[r²SCAN with spin–orbit coupling] AgGaSnTe4 (silver gallium tin telluride) (I-4, tetragonal): magnitude of the valence-band spin splitting = 0.00 meV, VB spin-splitting coefficient α = 0.19 eV Å, CB spin splitting = 0.00 meV, linear spin-splitting coefficient of the conduction band = 0.13 eV Å
[r²SCAN with spin–orbit coupling] Ra2PbThO6 (radium lead thorium oxide) (R-3, rhombohedral): magnitude of the valence-band spin splitting = 0.00 meV, VB spin-splitting coefficient α = 0.00 eV Å, CB spin splitting = 0.00 meV, linear spin-splitting coefficient of the conduction band = 0.00 eV Å
[r²SCAN with spin–orbit coupling] BaBi2Al4O12 (barium bismuth aluminum oxide) (I4/m, tetragonal): magnitude of the valence-band spin splitting = 0.00 meV, VB spin-splitting coefficient α = 0.00 eV Å, CB spin splitting = 0.00 meV, linear spin-splitting coefficient of the conduction band = 0.00 eV Å
[r²SCAN with spin–orbit coupling] Li3AgO3 (lithium silver oxide) (P4_2/mnm, tetragonal): magnitude of the valence-band spin splitting = 0.00 meV, VB spin-splitting coefficient α = 0.00 eV Å, CB spin splitting = 0.00 meV, linear spin-splitting coefficient of the conduction band = 0.00 eV Å